First-principles data

## AgSnP (R3m)
HSE06 results
unit cell volume (hexagonal axes, Z = 3): 246.1 Å³

## TaVPd4Ni2 (C222)
r2SCAN results
unit cell volume (16 atoms): 220.7 Å³
volume per atom: 13.79 Å³